Simulation summary

Sc2Pt2Ag in #127 | r²SCAN | colour CIELAB (L*): 75 | colour CIELAB (a*): 4 | colour CIELAB (b*): 4 | colour CIELAB (C*): 6
Ta4Nb3W2 in #12 | r²SCAN | colour CIELAB (L*): 77 | colour CIELAB (a*): 0.00 | colour CIELAB (b*): 1 | colour CIELAB (C*): 1
Cr3Fe in #65 | r²SCAN | colour CIELAB (L*): 77 | colour CIELAB (a*): 1 | colour CIELAB (b*): 1 | colour CIELAB (C*): 1
Sr2PtAlO6 in #2 | r²SCAN | colour CIELAB (L*): 41 | colour CIELAB (a*): -1 | colour CIELAB (b*): -5 | colour CIELAB (C*): 5
YNiRhGa2 in #129 | r²SCAN | colour CIELAB (L*): 80 | colour CIELAB (a*): 1 | colour CIELAB (b*): 4 | colour CIELAB (C*): 4
HfOsGe in #189 | r²SCAN | colour CIELAB (L*): 74 | colour CIELAB (a*): -4 | colour CIELAB (b*): -3 | colour CIELAB (C*): 5
Mg3Rh2Cu in Cmmm | r²SCAN | colour CIELAB (L*): 82 | colour CIELAB (a*): -1 | colour CIELAB (b*): 7 | colour CIELAB (C*): 7
Zr3In7 in #12 | r²SCAN | colour CIELAB (L*): 79 | colour CIELAB (a*): 0.00 | colour CIELAB (b*): 1 | colour CIELAB (C*): 1
PdPt2Cu2 in #65 | r²SCAN | colour CIELAB (L*): 86 | colour CIELAB (a*): 1 | colour CIELAB (b*): 6 | colour CIELAB (C*): 6
Tc5Si3 in #140 | r²SCAN | colour CIELAB (L*): 79 | colour CIELAB (a*): 0.00 | colour CIELAB (b*): 1 | colour CIELAB (C*): 1
HfNbN in #129 | r²SCAN | colour CIELAB (L*): 77 | colour CIELAB (a*): 7 | colour CIELAB (b*): 20 | colour CIELAB (C*): 21
La8Si5Sb in I-4 | r²SCAN | colour CIELAB (L*): 72 | colour CIELAB (a*): 0.00 | colour CIELAB (b*): -1 | colour CIELAB (C*): 1
Ba2Au7Al12 in #174 | r²SCAN | colour CIELAB (L*): 82 | colour CIELAB (a*): 1 | colour CIELAB (b*): 0.00 | colour CIELAB (C*): 1
MgRh2ZnGa2 in #164 | r²SCAN | colour CIELAB (L*): 75 | colour CIELAB (a*): -3 | colour CIELAB (b*): 5 | colour CIELAB (C*): 6
Zr4PdGa in #97 | r²SCAN | colour CIELAB (L*): 80 | colour CIELAB (a*): 3 | colour CIELAB (b*): 2 | colour CIELAB (C*): 3
Sc3MoAl8 in #160 | r²SCAN | colour CIELAB (L*): 80 | colour CIELAB (a*): 1 | colour CIELAB (b*): 1 | colour CIELAB (C*): 1
CaIrSb in Pnma | r²SCAN | colour CIELAB (L*): 70 | colour CIELAB (a*): 9 | colour CIELAB (b*): 5 | colour CIELAB (C*): 10
Zr3Pt2AuAl3 in #189 | r²SCAN | colour CIELAB (L*): 79 | colour CIELAB (a*): -1 | colour CIELAB (b*): -1 | colour CIELAB (C*): 2
MnAuZn2 in #139 | r²SCAN | colour CIELAB (L*): 77 | colour CIELAB (a*): 3 | colour CIELAB (b*): 8 | colour CIELAB (C*): 8
Zr4PdSn in #124 | r²SCAN | colour CIELAB (L*): 78 | colour CIELAB (a*): 1 | colour CIELAB (b*): 6 | colour CIELAB (C*): 6
NiCuAl in #63 | r²SCAN | colour CIELAB (L*): 79 | colour CIELAB (a*): 2 | colour CIELAB (b*): 23 | colour CIELAB (C*): 23
Sc2MgNb in #123 | r²SCAN | colour CIELAB (L*): 80 | colour CIELAB (a*): 4 | colour CIELAB (b*): 2 | colour CIELAB (C*): 5
Pr2Ni3Ge5 in #72 | r²SCAN | colour CIELAB (L*): 77 | colour CIELAB (a*): 1 | colour CIELAB (b*): 2 | colour CIELAB (C*): 2
Y3MgCu2 in #123 | r²SCAN | colour CIELAB (L*): 78 | colour CIELAB (a*): -3 | colour CIELAB (b*): 6 | colour CIELAB (C*): 7